Calculated properties

r2SCAN meta-GGA predicts that tetragonal BaRhPdGe2 (I-4m2, tetragonal) (remark: metallic, and in good metals electrons carry most of the heat) has an electron thermal conductivity k_e at 300 K (WF law) of 15 W/(m·K), a Pugh ratio (K/G) of 4.27, a longitudinal elastic wave velocity (v_l) of 3.25 km s⁻¹, a transverse wave speed c_T of 1.37 km s⁻¹, a Debye-averaged speed of sound of 1.55 km s⁻¹, a Debye temperature of 165 K and a minimum lattice thermal conductivity κ_min of 0.42 W/(m·K).
r2SCAN meta-GGA predicts that hexagonal Zr2Si (P-62m, hexagonal) (remark: metallic, and in good metals electrons carry most of the heat) has an electron thermal conductivity k_e at 300 K (WF law) of 17 W/(m·K), a Pugh ratio (K/G) of 1.73, a longitudinal elastic wave velocity (v_l) of 6.27 km s⁻¹, a transverse wave speed c_T of 3.58 km s⁻¹, a Debye-averaged speed of sound of 3.98 km s⁻¹, a Debye temperature of 438 K and a minimum lattice thermal conductivity κ_min of 1.0 W/(m·K).
r2SCAN meta-GGA predicts that C38-type MnAlGe (at T = 300 K) (remark: metallic, and in good metals electrons carry most of the heat; the lattice part leaves out scattering by electrons, so may be too high) has an electronic thermal conductivity at 300 K from the Wiedemann–Franz law (PBEsol) of 17 W/(m·K), a phonon thermal conductivity of 11 W/(m·K), a lattice contribution to thermal conductivity in the isotopically pure limit of 11 W/(m·K), a lattice thermal conductivity κ_L for 100 nm grains of 6.7 W/(m·K), a lattice heat diffusivity of 4.3 mm²/s, a constant-volume heat capacity of 2.53 MJ/(m³ K) and a heat-capacity-weighted anharmonic phonon linewidth as a percentage of frequency of 1.0.
r2SCAN meta-GGA predicts that Y3MgO (Pm-3m) (remark: metallic, and in good metals electrons carry most of the heat) has an electron thermal conductivity k_e at 300 K (WF law) of 25 W/(m·K), a Pugh ratio (K/G) of 1.41, a longitudinal elastic wave velocity (v_l) of 5.65 km s⁻¹, a transverse wave speed c_T of 3.41 km s⁻¹, a Debye-averaged speed of sound of 3.77 km s⁻¹, a Debye temperature of 397 K and a minimum lattice thermal conductivity κ_min of 0.87 W/(m·K).
r2SCAN meta-GGA predicts that tetragonal YCoIn5 (P4/mmm, tetragonal) (remark: metallic, and in good metals electrons carry most of the heat) has an electron thermal conductivity k_e at 300 K (WF law) of 54 W/(m·K), a Pugh ratio (K/G) of 1.90, a longitudinal elastic wave velocity (v_l) of 4.09 km s⁻¹, a transverse wave speed c_T of 2.28 km s⁻¹, a Debye-averaged speed of sound of 2.54 km s⁻¹, a Debye temperature of 270 K and a minimum lattice thermal conductivity κ_min of 0.61 W/(m·K).
HSE06 hybrid DFT gives tetragonal GaZrSe (P4/nmm, tetragonal) (remark: without scattering by electrons; metallic, and in good metals electrons carry most of the heat; the lattice part leaves out scattering by electrons, so may be too high) a charge-carrier thermal conductivity LσT at 300 K calculated with r²SCAN of 22.00 W/(m·K), an aa component of the lattice thermal conductivity tensor at 300 K (phonon Boltzmann equation, DFT-HSE06) of 13.89 W/(m·K), a κ_lat along the b axis at 300 K from the phonon Boltzmann equation in HSE06 of 13.89 W/(m·K), a HSE06 κ_ph(300 K) along the crystallographic c axis from the Peierls–Boltzmann equation of 5.17 W/(m·K), a HSE06-BTE average κ_lat at 300 K with no isotope scattering of 11.76 W/(m·K) and a highest principal lattice thermal conductivity at 300 K from the Peierls–Boltzmann equation with the HSE06 hybrid functional of 13.89 W/(m·K).
r2SCAN meta-GGA predicts that orthorhombic ScAgGaSn (Pmmm, orthorhombic) (remark: metallic, and in good metals electrons carry most of the heat) has an electron thermal conductivity k_e at 300 K (WF law) of 49 W/(m·K), a Pugh ratio (K/G) of 2.08, a longitudinal elastic wave velocity (v_l) of 4.34 km s⁻¹, a transverse wave speed c_T of 2.35 km s⁻¹, a Debye-averaged speed of sound of 2.62 km s⁻¹, a Debye temperature of 290 K and a minimum lattice thermal conductivity κ_min of 0.70 W/(m·K).
r2SCAN meta-GGA predicts that orthorhombic Ti6AlC4 (Cmcm, orthorhombic) (remark: metallic, and in good metals electrons carry most of the heat) has an electron thermal conductivity k_e at 300 K (WF law) of 25 W/(m·K), a Pugh ratio (K/G) of 1.39, a longitudinal elastic wave velocity (v_l) of 9.08 km s⁻¹, a transverse wave speed c_T of 5.51 km s⁻¹, a Debye-averaged speed of sound of 6.09 km s⁻¹, a Debye temperature of 790 K and a minimum lattice thermal conductivity κ_min of 2.1 W/(m·K).
r2SCAN meta-GGA gives ZrNbW (Imma) (remark: metallic, and in good metals electrons carry most of the heat) an electron thermal conductivity k_e at 300 K (WF law) of 17 W/(m·K), a Pugh ratio (K/G) of 3.07, a longitudinal elastic wave velocity (v_l) of 4.95 km s⁻¹, a transverse wave speed c_T of 2.36 km s⁻¹, a Debye-averaged speed of sound of 2.65 km s⁻¹, a Debye temperature of 295 K and a minimum lattice thermal conductivity κ_min of 0.75 W/(m·K).
r2SCAN meta-GGA gives Ca2Pd3Si (R-3m) (remark: metallic, and in good metals electrons carry most of the heat) an electron thermal conductivity k_e at 300 K (WF law) of 61 W/(m·K), a Pugh ratio (K/G) of 2.59, a longitudinal elastic wave velocity (v_l) of 4.92 km s⁻¹, a transverse wave speed c_T of 2.48 km s⁻¹, a Debye-averaged speed of sound of 2.79 km s⁻¹, a Debye temperature of 315 K and a minimum lattice thermal conductivity κ_min of 0.80 W/(m·K).
r²SCAN+rVV10 predicts that tetragonal Ti3Se2 (I4/mmm, tetragonal) (remark: metallic, and in good metals electrons carry most of the heat) has a charge-carrier thermal conductivity LσT at 300 K calculated with r²SCAN of 20 W/(m·K), a Pugh ratio (K/G) of 1.40, a longitudinal elastic wave velocity (v_l) of 4.73 km s⁻¹, a transverse wave speed c_T of 2.86 km s⁻¹, a Debye-averaged speed of sound of 3.16 km s⁻¹, a Debye temperature of 355 K and a minimum lattice thermal conductivity κ_min of 0.83 W/(m·K).
r²SCAN+rVV10 gives tetragonal Sc2SbTe (P4/mmm, tetragonal) (remark: metallic, and in good metals electrons carry most of the heat) a charge-carrier thermal conductivity LσT at 300 K calculated with r²SCAN of 28 W/(m·K), a Pugh ratio (K/G) of 1.69, a longitudinal elastic wave velocity (v_l) of 4.80 km s⁻¹, a transverse wave speed c_T of 2.76 km s⁻¹, a Debye-averaged speed of sound of 3.06 km s⁻¹, a Debye temperature of 312 K and a minimum lattice thermal conductivity κ_min of 0.67 W/(m·K).
r2SCAN meta-GGA predicts that hexagonal Nb3Se4 (P6_3/m, hexagonal) (remark: metallic, and in good metals electrons carry most of the heat) has an electron thermal conductivity k_e at 300 K (WF law) of 1.9 W/(m·K), a Pugh ratio (K/G) of 1.71, a longitudinal elastic wave velocity (v_l) of 4.63 km s⁻¹, a transverse wave speed c_T of 2.66 km s⁻¹, a Debye-averaged speed of sound of 2.95 km s⁻¹, a Debye temperature of 313 K and a minimum lattice thermal conductivity κ_min of 0.70 W/(m·K).
r2SCAN meta-GGA predicts that CuAl2-type Ta2Ni (at T = 300 K) (remark: metallic, and in good metals electrons carry most of the heat; the lattice part leaves out scattering by electrons, so may be too high) has an electron thermal conductivity k_e at 300 K (WF law) of 18 W/(m·K), a phonon thermal conductivity of 19 W/(m·K), a lattice contribution to thermal conductivity in the isotopically pure limit of 20 W/(m·K), a lattice thermal conductivity κ_L for 100 nm grains of 11 W/(m·K), a lattice heat diffusivity of 7.6 mm²/s, a constant-volume heat capacity of 2.53 MJ/(m³ K) and a heat-capacity-weighted anharmonic phonon linewidth as a percentage of frequency of 0.41.
r2SCAN meta-GGA gives hexagonal Ti2P (P-62m, hexagonal) (remark: metallic, and in good metals electrons carry most of the heat) an electron thermal conductivity k_e at 300 K (WF law) of 5.0 W/(m·K), a Pugh ratio (K/G) of 1.76, a longitudinal elastic wave velocity (v_l) of 7.82 km s⁻¹, a transverse wave speed c_T of 4.44 km s⁻¹, a Debye-averaged speed of sound of 4.94 km s⁻¹, a Debye temperature of 601 K and a minimum lattice thermal conductivity κ_min of 1.5 W/(m·K).
r2SCAN meta-GGA gives orthorhombic Zr2Zn3Ga3 (Pmmm, orthorhombic) (remark: metallic, and in good metals electrons carry most of the heat) an electron thermal conductivity k_e at 300 K (WF law) of 74 W/(m·K), a Pugh ratio (K/G) of 1.44, a longitudinal elastic wave velocity (v_l) of 5.41 km s⁻¹, a transverse wave speed c_T of 3.25 km s⁻¹, a Debye-averaged speed of sound of 3.60 km s⁻¹, a Debye temperature of 421 K and a minimum lattice thermal conductivity κ_min of 1.0 W/(m·K).
r2SCAN meta-GGA gives orthorhombic BaSi6 (Cmcm, orthorhombic) (remark: metallic, and in good metals electrons carry most of the heat) an electron thermal conductivity k_e at 300 K (WF law) of 23 W/(m·K), a Pugh ratio (K/G) of 1.72, a longitudinal elastic wave velocity (v_l) of 6.22 km s⁻¹, a transverse wave speed c_T of 3.56 km s⁻¹, a Debye-averaged speed of sound of 3.96 km s⁻¹, a Debye temperature of 434 K and a minimum lattice thermal conductivity κ_min of 1.0 W/(m·K).
r2SCAN meta-GGA predicts that Pd3Al (P4/mbm) (remark: metallic, and in good metals electrons carry most of the heat) has an electronic thermal conductivity at 300 K from the Wiedemann–Franz law (PBEsol) of 60 W/(m·K), a Pugh ratio (K/G) of 2.78, a longitudinal elastic wave velocity (v_l) of 5.11 km s⁻¹, a transverse wave speed c_T of 2.52 km s⁻¹, a Debye-averaged speed of sound of 2.83 km s⁻¹, a Debye temperature of 345 K and a minimum lattice thermal conductivity κ_min of 0.95 W/(m·K).
r²SCAN+rVV10 gives In3Se4 (R-3m) (at 300 K) (remark: metallic, and in good metals electrons carry most of the heat; the lattice part leaves out scattering by electrons, so may be too high) a charge-carrier thermal conductivity LσT at 300 K calculated with r²SCAN of 7.4 W/(m·K), an a-axis lattice thermal conductivity of 1.1 W/(m·K), a phonon thermal conductivity along b of 1.1 W/(m·K) and a lattice thermal conductivity along the c axis of 0.48 W/(m·K).
r2SCAN meta-GGA gives PtCu6Zn (P4/mmm) (remark: metallic, and in good metals electrons carry most of the heat) an electron thermal conductivity k_e at 300 K (WF law) of 150 W/(m·K), a Pugh ratio (K/G) of 3.00, a longitudinal elastic wave velocity (v_l) of 4.74 km s⁻¹, a transverse wave speed c_T of 2.28 km s⁻¹, a Debye-averaged speed of sound of 2.56 km s⁻¹, a Debye temperature of 331 K and a minimum lattice thermal conductivity κ_min of 0.98 W/(m·K).
r2SCAN meta-GGA gives monoclinic Ni5Ge3 (C2/c, monoclinic) (remark: metallic, and in good metals electrons carry most of the heat) an electronic thermal conductivity at 300 K from the Wiedemann–Franz law (PBEsol) of 21 W/(m·K), a Pugh ratio (K/G) of 2.73, a longitudinal elastic wave velocity (v_l) of 5.48 km s⁻¹, a transverse wave speed c_T of 2.72 km s⁻¹, a Debye-averaged speed of sound of 3.05 km s⁻¹, a Debye temperature of 395 K and a minimum lattice thermal conductivity κ_min of 1.2 W/(m·K).
r2SCAN meta-GGA gives orthorhombic Pt2CuZn (Cmmm, orthorhombic) (remark: metallic, and in good metals electrons carry most of the heat) an electron thermal conductivity k_e at 300 K (WF law) of 180 W/(m·K), a Pugh ratio (K/G) of 3.08, a longitudinal elastic wave velocity (v_l) of 4.35 km s⁻¹, a transverse wave speed c_T of 2.07 km s⁻¹, a Debye-averaged speed of sound of 2.33 km s⁻¹, a Debye temperature of 289 K and a minimum lattice thermal conductivity κ_min of 0.82 W/(m·K).
r2SCAN meta-GGA predicts that LiPtGa2 (Fm-3m) (remark: metallic, and in good metals electrons carry most of the heat) has an electron thermal conductivity k_e at 300 K (WF law) of 68 W/(m·K), a Pugh ratio (K/G) of 3.59, a longitudinal elastic wave velocity (v_l) of 4.08 km s⁻¹, a transverse wave speed c_T of 1.84 km s⁻¹, a Debye-averaged speed of sound of 2.07 km s⁻¹, a Debye temperature of 255 K and a minimum lattice thermal conductivity κ_min of 0.74 W/(m·K).
r2SCAN meta-GGA gives tetragonal Ir2Pt (I4/mmm, tetragonal) (remark: metallic, and in good metals electrons carry most of the heat) an electron thermal conductivity k_e at 300 K (WF law) of 86 W/(m·K), a Pugh ratio (K/G) of 2.06, a longitudinal elastic wave velocity (v_l) of 4.98 km s⁻¹, a transverse wave speed c_T of 2.70 km s⁻¹, a Debye-averaged speed of sound of 3.02 km s⁻¹, a Debye temperature of 368 K and a minimum lattice thermal conductivity κ_min of 0.97 W/(m·K).
r2SCAN meta-GGA gives tetragonal Ti2VB2 (P4/mbm, tetragonal) (remark: metallic, and in good metals electrons carry most of the heat) an electron thermal conductivity k_e at 300 K (WF law) of 29 W/(m·K), a Pugh ratio (K/G) of 1.22, a longitudinal elastic wave velocity (v_l) of 9.08 km s⁻¹, a transverse wave speed c_T of 5.69 km s⁻¹, a Debye-averaged speed of sound of 6.26 km s⁻¹, a Debye temperature of 832 K and a minimum lattice thermal conductivity κ_min of 2.3 W/(m·K).
r2SCAN meta-GGA predicts that tetragonal MgHf4N5 (I4/m, tetragonal) (remark: metallic, and in good metals electrons carry most of the heat) has an electron thermal conductivity k_e at 300 K (WF law) of 42 W/(m·K), a Pugh ratio (K/G) of 1.42, a longitudinal elastic wave velocity (v_l) of 6.51 km s⁻¹, a transverse wave speed c_T of 3.92 km s⁻¹, a Debye-averaged speed of sound of 4.34 km s⁻¹, a Debye temperature of 575 K and a minimum lattice thermal conductivity κ_min of 1.6 W/(m·K).
r2SCAN meta-GGA predicts that Ca3Rh8B6 (Fmmm) (remark: metallic, and in good metals electrons carry most of the heat) has an electron thermal conductivity k_e at 300 K (WF law) of 29 W/(m·K), a Pugh ratio (K/G) of 1.91, a longitudinal elastic wave velocity (v_l) of 6.49 km s⁻¹, a transverse wave speed c_T of 3.60 km s⁻¹, a Debye-averaged speed of sound of 4.01 km s⁻¹, a Debye temperature of 503 K and a minimum lattice thermal conductivity κ_min of 1.4 W/(m·K).
r2SCAN meta-GGA gives YHfAl (P4/nmm) (remark: metallic, and in good metals electrons carry most of the heat) an electron thermal conductivity k_e at 300 K (WF law) of 9.5 W/(m·K), a Pugh ratio (K/G) of 2.00, a longitudinal elastic wave velocity (v_l) of 4.24 km s⁻¹, a transverse wave speed c_T of 2.32 km s⁻¹, a Debye-averaged speed of sound of 2.59 km s⁻¹, a Debye temperature of 265 K and a minimum lattice thermal conductivity κ_min of 0.58 W/(m·K).
r2SCAN meta-GGA predicts that monoclinic La3Cu2Ge4 (C2/m, monoclinic) (remark: metallic, and in good metals electrons carry most of the heat) has an electron thermal conductivity k_e at 300 K (WF law) of 11 W/(m·K), a Pugh ratio (K/G) of 1.52, a longitudinal elastic wave velocity (v_l) of 4.78 km s⁻¹, a transverse wave speed c_T of 2.83 km s⁻¹, a Debye-averaged speed of sound of 3.14 km s⁻¹, a Debye temperature of 331 K and a minimum lattice thermal conductivity κ_min of 0.73 W/(m·K).
r2SCAN meta-GGA gives rhombohedral Al3C (R-3m, rhombohedral) (remark: metallic, and in good metals electrons carry most of the heat) an electron thermal conductivity k_e at 300 K (WF law) of 76 W/(m·K), a Pugh ratio (K/G) of 1.74, a longitudinal elastic wave velocity (v_l) of 8.67 km s⁻¹, a transverse wave speed c_T of 4.94 km s⁻¹, a Debye-averaged speed of sound of 5.49 km s⁻¹, a Debye temperature of 690 K and a minimum lattice thermal conductivity κ_min of 1.8 W/(m·K).
r2SCAN meta-GGA gives rock salt InAs (Fm-3m, cubic) (remark: metallic, and in good metals electrons carry most of the heat) an electron thermal conductivity k_e at 300 K (WF law) of 22 W/(m·K), a Pugh ratio (K/G) of 2.21, a longitudinal elastic wave velocity (v_l) of 4.11 km s⁻¹, a transverse wave speed c_T of 2.18 km s⁻¹, a Debye-averaged speed of sound of 2.44 km s⁻¹, a Debye temperature of 255 K and a minimum lattice thermal conductivity κ_min of 0.58 W/(m·K). When InAs (F-43m) is measured, the longitudinal speed of sound is 4.35 km/s, the transverse speed of sound is 2.35 km/s and the Debye temperature is 262 K.
r2SCAN meta-GGA predicts that Zr6AlSn (P-6m2) (remark: metallic, and in good metals electrons carry most of the heat) has an electron thermal conductivity k_e at 300 K (WF law) of 10 W/(m·K), a Pugh ratio (K/G) of 3.28, a longitudinal elastic wave velocity (v_l) of 4.70 km s⁻¹, a transverse wave speed c_T of 2.19 km s⁻¹, a Debye-averaged speed of sound of 2.47 km s⁻¹, a Debye temperature of 263 K and a minimum lattice thermal conductivity κ_min of 0.65 W/(m·K).